Computed values

- cubic GeO8Sr6 (Fm-3m, no. 225): r2SCAN meta-GGA isochoric heat capacity (50 K) 61 J/(mol K), isochoric heat capacity (100 K) 160 J/(mol K), isochoric heat capacity (200 K) 278 J/(mol K), isochoric heat capacity (298 K) 322 J/(mol K), isochoric heat capacity (600 K) 360 J/(mol K), isochoric heat capacity (1000 K) 369 J/(mol K)
- hexagonal C2Hf4InSi (P-6m2, no. 187): r2SCAN meta-GGA energy above hull 90 meV/atom, cohesive energy 6.79 eV/atom, states at Fermi level 0.34 per eV per atom, unenhanced Sommerfeld coefficient 6.40 mJ/(mol K²), density 11.07 g/cm³, formation energy with spin-orbit coupling -0.828 eV/atom
- Ni2Al (Fd-3m): PBEsol+DMFT electronic heat capacity coefficient γ 11.859 mJ/(mol K²)
- monoclinic Co3Ir2Si5 (C2/m, no. 12), +1.6% uniaxial strain along [100], other dimensions held: PBEsol+DMFT electronic heat capacity coefficient γ 17.58 mJ/(mol K²)
- orthorhombic platinum digermanide (PtGe2) (Cmce, no. 64): r2SCAN meta-GGA energy above hull 104 meV/atom, cohesive energy 4.72 eV/atom, states at Fermi level 0.30 per eV per atom, unenhanced Sommerfeld coefficient 2.13 mJ/(mol K²), density 10.79 g/cm³, formation energy with spin-orbit coupling -0.221 eV/atom
- hexagonal AlTi2 (P6_3/mmc, no. 194): r2SCAN meta-GGA energy above hull 5 meV/atom, cohesive energy 4.66 eV/atom, states at Fermi level 1.00 per eV per atom, unenhanced Sommerfeld coefficient 7.11 mJ/(mol K²), density 4.13 g/cm³
- wurtzite zinc selenide (ZnSe) (P6_3mc, no. 186): r2SCAN meta-GGA vibrational entropy (50 K) 9.2 J/(mol K), vibrational entropy (100 K) 26.4 J/(mol K), vibrational entropy (200 K) 53.8 J/(mol K), vibrational entropy (298 K) 72.2 J/(mol K), vibrational entropy (600 K) 106.0 J/(mol K), vibrational entropy (1000 K) 131.4 J/(mol K); vs lab value: ZnSe (F-43m): standard entropy 16.8 cal/(mol K) (298 K)
- rhombohedral In4Sn3 (R-3m, no. 166): r2SCAN meta-GGA cohesive energy 2.69 eV/atom, states at Fermi level 0.51 per eV per atom, unenhanced Sommerfeld coefficient 8.40 mJ/(mol K²), density 6.76 g/cm³, formation energy with spin-orbit coupling 0.072 eV/atom
- cubic Cu3O12Ti4 (Im-3, no. 204): r2SCAN meta-GGA energy above hull 62 meV/atom, cohesive energy 5.68 eV/atom, states at Fermi level 0.24 per eV per atom, unenhanced Sommerfeld coefficient 11.0 mJ/(mol K²), density 4.88 g/cm³
- tetragonal InRu3V2 (P4/mmm, no. 123): PBEsol+DMFT at 600 K with a fixed double counting magnetic ions' share of the states at the poorer edge of the gap by DMFT, taken as 0 if there is no gap or a wide band sets it 0.00 %, electronic heat capacity coefficient by DMFT 20.10 mJ/(mol K²)
- Al2GeO5 (Cmcm): r2SCAN meta-GGA isochoric heat capacity (50 K) 8.8 J/(mol K), isochoric heat capacity (100 K) 36.8 J/(mol K), isochoric heat capacity (200 K) 95.2 J/(mol K), isochoric heat capacity (298 K) 132.8 J/(mol K), isochoric heat capacity (600 K) 176.8 J/(mol K), isochoric heat capacity (1000 K) 190.4 J/(mol K)
- orthorhombic PdPt (Amm2, no. 38), on the lattice of NiPt: PBEsol+DMFT electronic heat capacity coefficient γ 8.154 mJ/(mol K²)